Simulation summary

[r²SCAN] Pt2SiS2 in No. 60: net moment per formula unit = 0.00 μB
[r²SCAN] scandium aluminum arsenide (Sc5Al2As) in No. 140: net moment per formula unit = 0.00 μB